DFT results

We ran hybrid DFT (HSE06) on CrMoO3 (R-3) and found that its volume of the unit cell (hexagonal axes) is 311.1 Å³, its number of formula units Z is 6 and its volume per atom is 10.37 Å³.
When W₄S₃Se₅ (P3m1) is calculated with r2SCAN+D3(BJ), the volume of the unit cell is 234.2 Å³ and the number of formula units Z is 1.
When intermetallic ScCu₂ (I4/mmm) is calculated with PET-OMat (a learned potential that was trained on PBE), at its own relaxed structure and not DFT's, the volume of the unit cell is 90.90 Å³ and the number of atoms in the cell is 6.
When Pb2ZrTiO6 (R3m) is calculated with DFT (r2SCAN), the volume of the unit cell (hexagonal axes, 30 atoms) is 406.0 Å³.
We ran N12-SX on Mg₂Hg₂Se₃Te (P3m1) and found that its volume of the unit cell is 236.5 Å³ and its number of formula units Z is 1.
When MgSbSe₂I (C2/m) is calculated with hybrid DFT (HSE06), the volume of the unit cell (20 atoms) is 566.5 Å³.
When TFE (P2₁/c) is calculated with r2SCAN+D3(BJ) (remark: doubtful: two programs disagree under rVV10), the volume of the unit cell (12 atoms) is 146.1 Å³.
When the hafnium tin selenide HfSn₂Se₆ (C2/m) is calculated with rev-vdW-DF2, the volume of the unit cell (18 atoms) is 479.0 Å³.
We ran WC on NbTeF2 (P4/mmm) and found that its volume of the unit cell (Z = 1) is 88.52 Å³ and its volume per atom is 22.13 Å³.
When the barium zinc selenide Ba₂Zn₃Se₅ (Cmcm) is calculated with DFT (r2SCAN), the volume of the unit cell (40 atoms) is 1158 Å³.
We ran DFT (PBEsol) on Cs4CuAuAs2 (C2/m) and found that its volume of the unit cell is 545.3 Å³, its number of atoms in the cell is 16 and its volume per atom is 34.08 Å³.
We ran WC on GeBiSbS₄ (I4̄m2) and found that its volume of the unit cell (14 atoms) is 332.8 Å³ and its volume per atom is 23.77 Å³.
We ran DFT (PBE) on intermetallic FePt₂Ni (R3m) and found that its volume of the unit cell (hexagonal axes) is 165.8 Å³ and its number of formula units Z is 3.
When BaCaHfSnO₆ (I4̄) is calculated with MACE-MPA-0+D3(BJ) (machine-learned potential), the volume of the unit cell is 272.8 Å³ and the number of formula units Z is 2.
When CaLu₂H₄O₂ (Imm2) is calculated with DFT (r2SCAN), the volume of the unit cell (18 atoms) is 212.8 Å³.
When MnFeCo6 (P4/mmm) is calculated with DFT (r2SCAN), the volume of the unit cell (8 atoms) is 90.56 Å³.
We ran HSE12s on intermetallic TaCoNiGa (F4̄3m) (remark: doubtful: a missing or small moment may come from starting with too little spin, or none) and found that its volume of the unit cell (16 atoms) is 203.2 Å³.
We ran PBE+U on monoclinic Li₂MnO₃ and found that its volume of the unit cell (24 atoms) is 205.9 Å³ and its volume per atom is 8.580 Å³.
We ran DFT (PBE) on intermetallic Sm₃MnAu₅ (R3̄) and found that its volume of the unit cell (hexagonal axes) is 1207 Å³, its number of atoms in the cell is 54 and its volume per atom is 22.36 Å³.
We ran DFT (PBEsol) on the lanthanum nickel germanide LaNi₂Ge₂ (I4/mmm) and found that its volume of the unit cell is 168.8 Å³ and its number of atoms in the cell is 10.
We ran DFT (r2SCAN) on tetragonal yttrium disilicide and found that its volume of the unit cell is 230.2 Å³ and its number of formula units Z is 4.
When SrSbS₂F (P4/nmm) is calculated with HSE06+D3, the volume of the unit cell is 208.8 Å³ and the number of formula units Z is 2.
We ran DFT (r2SCAN) on BaTiNb2O8 (P-3m1) and found that its volume of the unit cell (Z = 1) is 203.7 Å³ and its volume per atom is 16.98 Å³.
When Hg4SnS3Te2 (R3m) is calculated with rev-vdW-DF2, the volume of the unit cell (hexagonal axes, Z = 3) is 735.4 Å³ and the volume per atom is 24.51 Å³.
When (NH₄)₂MnF₆ (P6₃mc) is calculated with r2SCAN+U+rVV10, the volume of the unit cell is 267.6 Å³ and the number of atoms in the cell is 34.
When MgRuSi (P-62m) is calculated with DFT (r2SCAN), the volume of the unit cell is 130.1 Å³, the number of atoms in the cell is 9 and the volume per atom is 14.46 Å³.
We ran DFT (PBE) on dicobalt boride (I4/mcm) and found that its volume of the unit cell is 104.2 Å³ and its number of formula units Z is 4.
We ran DFT (r2SCAN) on LaYSe3 (Pnma) and found that its volume of the unit cell is 1120 Å³, its number of atoms in the cell is 40 and its volume per atom is 28.00 Å³.
When the strontium cobalt chloride SrCo₂Cl₆ (C2/c) is calculated with r2SCAN+U+rVV10, the volume of the unit cell (36 atoms) is 926.6 Å³.
We ran r2SCAN+U on the lithium palladium chromium fluoride LiPdCrF₆ (P3̄1c) and found that its volume of the unit cell is 205.2 Å³ and its number of atoms in the cell is 18.
When the zirconium tungsten carbide ZrW₃C₄ (R3̄m) is calculated with vdW-DF, the volume of the unit cell (hexagonal axes) is 273.1 Å³ and the number of formula units Z is 3.
When the scandium tin sulfide Sc₂SnS₄ (Cmc2₁) is calculated with r2SCAN+rVV10, the volume of the unit cell (Z = 4) is 597.8 Å³.